- Y3Rh2Ag (space group P4/mmm): r²SCAN imaginary dielectric function ε2 (interband only) at 3 eV 8.7, imaginary dielectric function ε2 (interband only) at 5 eV 9.4
- Ti5NbNi4 (space group P4/mmm): r²SCAN imaginary dielectric function ε2 (interband only) at 3 eV 19, imaginary dielectric function ε2 (interband only) at 5 eV 11
- La₄GeTe₂Se (space group P2/m, monoclinic): r2SCAN+rVV10 imaginary dielectric function ε2 (interband only) at 0.5 eV 17, imaginary dielectric function ε2 (interband only) at 0.75 eV 7.8, imaginary dielectric function ε2 (interband only) at 1 eV 3.6, imaginary dielectric function ε2 (interband only) at 1.25 eV 3.0, imaginary dielectric function ε2 (interband only) at 1.5 eV 5.3, imaginary dielectric function ε2 (interband only) at 2 eV 5.9
- YRh₄Ga₆ (space group P6̄m2, hexagonal): r²SCAN imaginary dielectric function ε2 (interband only) at 3 eV 11, imaginary dielectric function ε2 (interband only) at 5 eV 8.8
- Y6ZnS5 (space group C2/m): r²SCAN imaginary dielectric function ε2 (interband only) at 0.5 eV 27, imaginary dielectric function ε2 (interband only) at 0.75 eV 25, imaginary dielectric function ε2 (interband only) at 1 eV 25, imaginary dielectric function ε2 (interband only) at 1.25 eV 23, imaginary dielectric function ε2 (interband only) at 1.5 eV 17, imaginary dielectric function ε2 (interband only) at 2 eV 9.4
- Sc₃Ni₂CuZn₃ (space group P6̄2m, hexagonal): r²SCAN imaginary dielectric function ε2 (interband only) at 3 eV 12, imaginary dielectric function ε2 (interband only) at 5 eV 8.2
- HfCu₂Ga₂ (space group P4/nmm, tetragonal): r²SCAN imaginary dielectric function ε2 (interband only) at 3 eV 14, imaginary dielectric function ε2 (interband only) at 5 eV 9.3
- YCuIn (space group Pmma, orthorhombic): r²SCAN imaginary dielectric function ε2 (interband only) at 0.5 eV 69, imaginary dielectric function ε2 (interband only) at 0.75 eV 55, imaginary dielectric function ε2 (interband only) at 1 eV 34, imaginary dielectric function ε2 (interband only) at 1.25 eV 23, imaginary dielectric function ε2 (interband only) at 1.5 eV 24, imaginary dielectric function ε2 (interband only) at 2 eV 18
- LaIr₅P₂ (space group Immm, orthorhombic): r²SCAN imaginary dielectric function ε2 (interband only) at 3 eV 18, imaginary dielectric function ε2 (interband only) at 5 eV 9.6
- HfCoRhSn (space group F4̄3m, cubic): r²SCAN imaginary dielectric function ε2 (interband only) at 3 eV 13, imaginary dielectric function ε2 (interband only) at 5 eV 15
- Nb2RhPt (space group I4/mmm): r²SCAN imaginary dielectric function ε2 (interband only) at 0.5 eV 22, imaginary dielectric function ε2 (interband only) at 0.75 eV 17, imaginary dielectric function ε2 (interband only) at 1 eV 20, imaginary dielectric function ε2 (interband only) at 1.25 eV 24, imaginary dielectric function ε2 (interband only) at 1.5 eV 32, imaginary dielectric function ε2 (interband only) at 2 eV 35
- Hf₂Pd₆Au (space group C2/m, monoclinic): r²SCAN imaginary dielectric function ε2 (interband only) at 0.5 eV 46, imaginary dielectric function ε2 (interband only) at 0.75 eV 32, imaginary dielectric function ε2 (interband only) at 1 eV 26, imaginary dielectric function ε2 (interband only) at 1.25 eV 25, imaginary dielectric function ε2 (interband only) at 1.5 eV 23, imaginary dielectric function ε2 (interband only) at 2 eV 20